{"formula": "TiYOx glass (Ti:Y = 88:12)", "xc": "r2SCAN+rVV10", "remark": "a learned potential made the glass; this method failed its lab check; its conductivities tend to be low", "Allen-Feldman thermal conductivity at 300 K [W/(m K)]": 1.18, "thermal diffusivity at 300 K [mm²/s]": 0.444}
{"formula": "SiKPOx glass (Si:K:P = 57:30:13)", "xc": "r2SCAN+rVV10", "remark": "a learned potential made the glass; this method failed its lab check; its conductivities tend to be low", "Allen-Feldman thermal conductivity at 300 K [W/(m K)]": 0.588, "thermal diffusivity at 300 K [mm²/s]": 0.343}
{"formula": "Ge–As–Te glass (32 at.% Ge, 24 at.% As and 44 at.% Te)", "xc": "r2SCAN+rVV10", "remark": "a learned potential made the glass; this method failed its lab check; its conductivities tend to be low", "Allen-Feldman thermal conductivity at 300 K [W/(m K)]": 0.150, "thermal diffusivity at 300 K [mm²/s]": 0.114}
{"formula": "ZnSnMgOx glass (Zn:Sn:Mg = 58:24:18)", "xc": "r2SCAN+rVV10", "remark": "a learned potential made the glass; this method failed its lab check; its conductivities tend to be low", "Allen-Feldman thermal conductivity at 300 K [W/(m K)]": 0.800, "thermal diffusivity at 300 K [mm²/s]": 0.299}
{"formula": "AlSrOx glass (Al:Sr = 75:25)", "xc": "r2SCAN+rVV10", "remark": "a learned potential made the glass; this method failed its lab check; its conductivities tend to be low", "Allen-Feldman thermal conductivity at 300 K [W/(m K)]": 0.943, "thermal diffusivity at 300 K [mm²/s]": 0.439}
{"formula": "InHfSiOx glass (In:Hf:Si = 59:24:17)", "xc": "r2SCAN+rVV10", "remark": "a learned potential made the glass; this method failed its lab check; its conductivities tend to be low", "Allen-Feldman thermal conductivity at 300 K [W/(m K)]": 0.687, "thermal diffusivity at 300 K [mm²/s]": 0.291}
{"formula": "amorphous Ge44Sb24Se32", "xc": "r2SCAN+rVV10", "remark": "a learned potential made the glass; this method failed its lab check; its conductivities tend to be low", "Allen-Feldman thermal conductivity at 300 K [W/(m K)]": 0.192, "thermal diffusivity at 300 K [mm²/s]": 0.133}